AuZn2Pb (P4/mmm) / SCAN / unit-cell volume (4 atoms): 77.92 Å³ / volume per atom: 19.48 Å³
CaRh2O4 (calcium rhodium oxide) (#227) / PBE / cell volume V: 723.5 Å³ / number of formula units Z: 8
Sr23CaNi24O72 (strontium calcium nickel oxide) (#8) / r2SCAN+U / unit cell volume: 2880 Å³ / number of formula units Z: 2
Ca2La3N4 (calcium lanthanum nitride) (#12) / optB86b-vdW / unit cell volume: 351.9 Å³ / number of formula units Z: 2
intermetallic Sc2TiAl (#139) / r2SCAN / cell volume V (Z = 2): 161.0 Å³
Pr5Si3N9 (#64) / r2SCAN / cell volume: 1918 Å³ / number of atoms in the cell: 136
K3MnN3 (potassium manganese nitride) (#12) / r2SCAN / volume of the conventional unit cell (Z = 4): 494.5 Å³ / volume per atom: 17.66 Å³
ScS (P63/mmc) / MS-B86bl / unit cell volume: 73.36 Å³ / number of atoms in the cell: 4 / volume per atom: 18.34 Å³
TiS2 (titanium sulfide) (#164) / PBE+D3(BJ) / volume of the conventional unit cell: 53.78 Å³ / number of formula units Z: 1 / volume per atom: 17.93 Å³
intermetallic ScRhZnAu (#47) / r2SCAN / conventional cell volume: 63.67 Å³ / number of formula units Z: 1
AuCd4 (I4/m) / BEEF-vdW / unit cell volume (10 atoms): 221.5 Å³
TiWTaAl (F-43m) / r2SCAN / unit cell volume: 259.7 Å³ / number of atoms in the cell: 16 / volume per atom: 16.23 Å³
LaSc4P4As (#44) / SevenNet-l3i5 (machine-learned potential) / cell volume: 417.7 Å³ / number of atoms in the cell: 20 / volume per atom: 20.89 Å³
Cd8Te7Se (#216) / r2SCAN+rVV10 / unit cell volume: 2164 Å³ / number of formula units Z: 4
CdAs2 (Pna21) / HSE06+D3 / unit cell volume: 315.0 Å³ / number of atoms in the cell: 12 / volume per atom: 26.25 Å³
Zr5InPb3 (P63/mcm) / r2SCAN / cell volume (18 atoms): 412.9 Å³